{"compound": "calcium metagermanate", "space_group": "C2/c", "system": "evaluated at temperature T = 300 K", "method": "r²SCAN", "phonon thermal conductivity in the a direction inside one 100 nm grain [W m-1 K-1]": 3.4, "intragrain lattice thermal conductivity along b for a grain size of 100 nm [W m-1 K-1]": 2.7, "lattice thermal conductivity along the c axis within a single 100 nm grain [W m-1 K-1]": 5.0}
{"compound": "MnGa2MoO6", "space_group": "C2/c", "system": "evaluated at temperature T = 600 K", "method": "r2SCAN+U", "phonon thermal conductivity in the a direction inside one 100 nm grain [W m-1 K-1]": 3.2, "intragrain lattice thermal conductivity along b for a grain size of 100 nm [W m-1 K-1]": 3.2, "lattice thermal conductivity along the c axis within a single 100 nm grain [W m-1 K-1]": 4.6}
{"compound": "Ba3Te2Se", "space_group": "P-3m1", "system": "at 300 K", "method": "r2SCAN+rVV10", "phonon thermal conductivity in the a direction inside one 100 nm grain [W m-1 K-1]": 3.6, "intragrain lattice thermal conductivity along b for a grain size of 100 nm [W m-1 K-1]": 3.6, "lattice thermal conductivity along the c axis within a single 100 nm grain [W m-1 K-1]": 3.8}
{"compound": "Co2FeSnO6", "space_group": "R3", "system": "evaluated at temperature T = 300 K", "method": "r2SCAN+U", "phonon thermal conductivity in the a direction inside one 100 nm grain [W m-1 K-1]": 7.0, "intragrain lattice thermal conductivity along b for a grain size of 100 nm [W m-1 K-1]": 7.0, "lattice thermal conductivity along the c axis within a single 100 nm grain [W m-1 K-1]": 7.9}